Simulation summary

## Sr2SnFeO6 (space group Fm-3m)
HSE06 results
magnetic moment: 4.0 μB/formula unit

## LiMgPt6 (space group Fm-3m)
r²SCAN results
magnetic moment: 0.00 μB/formula unit

## CaLaZn2 (space group Fm-3m)
r²SCAN results
magnetic moment: 0.00 μB/formula unit

## SrTcO3 (space group Imma)
r²SCAN results
net magnetic moment: 0.00 μB/formula unit

## Ca2IrZn3 (space group R-3m)
r²SCAN+rVV10 results
total spin moment: 0.00 μB/formula unit

## HgBeSe2 (space group Pca21)
r²SCAN+rVV10 results
magnetic moment: 0.00 μB/formula unit

## V2Fe3Si (space group P63/mmc)
r²SCAN results
total spin moment: 0.00 μB per formula unit

## MnPdGe (space group P-62m)
PBE results
net moment per formula unit: 3.28 μB

## WFeAl4 (space group F222)
r²SCAN results
total spin moment: 1.99 μB per formula unit

## V5Pd9As7 (space group Amm2)
PBE results
remark: another spin order may be lower
magnetic moment: 6.83 μB per formula unit

## Tl2Hg3Te4 (space group P42/nnm)
r²SCAN+rVV10 results
magnetic moment: 0.00 μB/formula unit

## Sr2NiN2 (space group I4/mmm)
r²SCAN+rVV10 results
remark: the magnetic order is undecided
net magnetic moment: 0.00 μB/formula unit

## Cs2CN2 (space group C2/m)
PBE results
total magnetic moment: 0.00 μB per formula unit

## CrSiSe3 (space group R-3)
r²SCAN+rVV10 results
net magnetic moment: 0.00 μB per formula unit

## La7Y2 (space group P-31m)
r²SCAN results
total magnetic moment: 2.53 μB per formula unit

## CaHfN2 (space group R-3m)
r²SCAN results
total magnetic moment per formula unit: 0.00 μB